At the r2SCAN level, ordered In0.8Ga0.2P (space group R3m, no. 160) shows a unit-cell volume (hexagonal axes) of 739.8 Å³ and a number of atoms in the cell of 30.
According to r2SCAN, La3Pt4Al7 (space group C2/m) has a unit-cell volume of 550.8 Å³, a number of formula units Z of 2 and a volume per atom of 19.67 Å³.
At the PBE level, BaO6PbZr2 (space group Pmm2, no. 25) shows a unit-cell volume (10 atoms) of 152.5 Å³.
At the PBEsol level, Al3Ge4Mg4 (space group C2/m, no. 12) shows a unit-cell volume of 410.7 Å³, a number of formula units Z of 2 and a volume per atom of 18.67 Å³.
According to PBEsol, cesium lead fluoride (space group R3c, no. 161) has a unit-cell volume (hexagonal axes, 30 atoms) of 655.4 Å³.
At the PBE level, AlAsGaSb (space group R3m, no. 160) shows a unit-cell volume (hexagonal axes) of 320.7 Å³, a number of formula units Z of 3 and a volume per atom of 26.73 Å³.
According to MS-PBEl, F4O2Rb2Se (space group I4/mmm, no. 139) has a unit-cell volume (18 atoms) of 350.8 Å³.
At the PBEsol level, Al2IrRh3W2 (space group Fmm2, no. 42) shows a unit-cell volume of 442.4 Å³, a number of formula units Z of 4 and a volume per atom of 13.82 Å³.
At the r2SCAN level, GaNiW (space group P-62m, no. 189) shows a unit-cell volume of 120.1 Å³ and a number of formula units Z of 3.
At the vdW-DF level, Ir3LaSi2 (space group P6/mmm, no. 191) shows a unit-cell volume of 106.6 Å³ and a number of formula units Z of 1.
According to r2SCAN, GaNi6Te2 (space group Cmmm, no. 65) has a unit-cell volume (36 atoms) of 515.9 Å³ and a volume per atom of 14.33 Å³.
According to r2SCAN+U, Li2FeO4 (space group Fddd) has a unit-cell volume (56 atoms) of 604.2 Å³.
At the r2SCAN+U level, MnO5Sr3 (space group P21/m, no. 11) shows a unit-cell volume of 256.1 Å³, a number of atoms in the cell of 18 and a volume per atom of 14.23 Å³.
According to r2SCAN+U, TiV2O6 (space group C2/m) has a unit-cell volume (72 atoms) of 838.8 Å³ and a volume per atom of 11.65 Å³.
According to PBEsol, PtSn4 (space group Ccce, no. 68) has a unit-cell volume (Z = 4) of 494.9 Å³.
At the r2SCAN level, ZrNi9Al2 (space group P4/mmm) shows a unit-cell volume of 138.8 Å³ and a number of formula units Z of 1.
At the r2SCAN level, PSiTa2 (space group P4mm, no. 99) shows a unit-cell volume (4 atoms) of 62.16 Å³.
At the r2SCAN level, zircon-type bismuth vanadate shows a unit-cell volume (24 atoms) of 343.7 Å³.
According to r2SCAN, ordered Ga0.5Al0.5P (space group P-4m2, no. 115) has a unit-cell volume of 81.54 Å³ and a number of atoms in the cell of 4.
At the PBEsol level, AuBiPb (space group P3m1, no. 156) shows a unit-cell volume of 84.19 Å³ and a number of formula units Z of 1.
According to PET-OMat-S (machine-learned potential), GeVN2F2 (space group Pm) has a unit-cell volume (6 atoms) of 69.37 Å³.
At the r2SCAN level, Bi2La2O7 (space group Fd-3m, no. 227) shows a unit-cell volume (Z = 8) of 1395 Å³.
According to PET-OMat-S (machine-learned potential), Ag2InNi (space group P3m1, no. 156) has a unit-cell volume of 70.27 Å³, a number of atoms in the cell of 4 and a volume per atom of 17.57 Å³.
At the r2SCAN level, Fe14GeMn (space group Cmmm, no. 65) shows a unit-cell volume (32 atoms) of 381.1 Å³.
At the rigid-ion Morse (force field) level, SnSiO4 (space group F222) shows a unit-cell volume of 874.0 Å³ and a number of formula units Z of 8.
At the LDA level, CaGa2 (space group P63/mmc, no. 194) shows a unit-cell volume (Z = 2) of 118.0 Å³.
According to r2SCAN, As3Cd3Ce (space group P63/mmc, no. 194) has a unit-cell volume (14 atoms) of 366.9 Å³.
At the r2SCAN+rVV10 level, LiNbO3-type FeO3Sc shows a unit-cell volume (hexagonal axes) of 322.2 Å³ and a number of formula units Z of 6.
At the WC level, alpha-Zr (space group P63/mmc) shows a unit-cell volume (2 atoms) of 45.21 Å³.
According to SevenNet-l3i5 (machine-learned potential), Ca2O6TiZr (space group P4/mmm, no. 123) has a unit-cell volume of 131.8 Å³, a number of formula units Z of 1 and a volume per atom of 13.18 Å³.
At the SevenNet-l3i5+D3(BJ) (machine-learned potential) level, Sc2AlN3 (space group I4/mmm) shows a unit-cell volume of 124.8 Å³, a number of atoms in the cell of 12 and a volume per atom of 10.40 Å³.
At the r2SCAN level, CuLiPd (space group P4mm, no. 99) shows a unit-cell volume (Z = 2) of 75.54 Å³.